Calculations on AgCo2Br6 (C2/c) with r2SCAN+U+rVV10 yield a number of electrons in occupied 4d states per Ag atom of 9.6, a barycentre of the filled part of the Ag 4d band referenced to the valence band edge Ev of -3.34 eV, a number of electrons in occupied 3d states per Co atom of 7.3, a barycentre of the filled part of the Co 3d band referenced to the valence band edge Ev of -3.67 eV, a number of electrons in occupied 4p states per Br atom of 5.5 and a barycentre of the filled part of the Br 4p band referenced to the valence band edge Ev of -2.14 eV.
Calculations on ZrNi2Pt (Cmcm) with r2SCAN meta-GGA yield an absorption cross section per particle volume (C_abs/V) for a small sphere immersed in water, 400 to 700 nm of 9.9 μm²/μm³ and an absorption cross section per particle volume (C_abs/V) for a small sphere immersed in water, 700 to 1350 nm of 2.4 μm²/μm³.
With r2SCAN+rVV10, we obtain for Ba₂SrNpS₆ (P2₁/c, #14) a magnetic moment of 0.00 μB/atom.
With r2SCAN meta-GGA, we obtain for NpIn₃ (Pm-3m, #221) an ε2^inter(0.5 eV) of 83, an ε2^inter(0.75 eV) of 46, an ε2^inter(1 eV) of 34, an ε2^inter(1.25 eV) of 36, an ε2^inter(1.5 eV) of 41 and an ε2^inter(2 eV) of 28.
Calculations on LuCuTe₂ (R-3m, #166) with r2SCAN+rVV10 yield a calculated dE_g/d ln V of 2.17 eV, a hydrostatic pressure coefficient of Eg of -34.9 meV per GPa and a calculated hydrostatic deformation potential of the lowest direct gap (dE_g^dir/dlnV) of 0.42 eV.
With MACE-MPA-0 (machine-learned potential), we obtain for Tl₂CuCl₂Br₂ (I4/mmm, #139) ((110) in-plane biaxial strain of +1%) a V/N of 29.8 Å^3/atom.
Calculations on VRu₃ (I4/mmm, #139) with DFT (PBEsol) yield an electronic density of states near the Fermi level (within about 0.2 eV) of 1.101 states/eV per atom and a Fermi velocity averaged over the Fermi surface of 4.266 10⁵ m/s.
With r2SCAN+rVV10 with HSE06 band edges, we obtain for Ir(111) on TiO2(001) (brookite structure) a ΦBn of 1.00 eV.
With HSE06 hybrid DFT, we obtain for NaGaTeSe (Cc, #9) a calculated VBM–CBM gap of 2.59 eV.
Calculations on the (001) surface of ZnSiAsP (Cc) (ending in half a plane of AsP over ZnSi, from the bulk band edges) with r2SCAN meta-GGA yield a surface electron affinity χ of 4.20 eV.
With DFT (PBEsol), we obtain for V₅Fe₂Ru (Cmmm, #65) a magnetic moment of 0.07 μB/atom.
With r2SCAN+rVV10 with HSE06 band edges, we obtain for P63/mmc K3Bi(10-11) on Fm-3m MgO(100) a valence band step from the substrate to the film of 3.98 eV and a conduction band step from the substrate to the film of -2.55 eV.